Simulation summary

Formula  Space group  Theory  Elastic constant (C44) [GPa]  Elastic constant (C55) [GPa]  Elastic constant (C66) [GPa]
lanthanum yttrium sulfide  Pnma, orthorhombic  r2SCAN+rVV10  19.5  38.1  37.9